Computed values

formula  space group  case  method  result
BiSBr  P2_1/m  biaxial ε∥ = -1.6%, (100) plane  HSE06+D3  largest S–ligand distance in the first coordination shell 2.712 Å; lattice strain perpendicular to the (100) planes 2.324 %
SrPb2SnTe3S  Pm  uniaxial [100] strain of +2%  HSE  largest S–ligand distance in the first coordination shell 3.168 Å; average transverse strain -0.615 %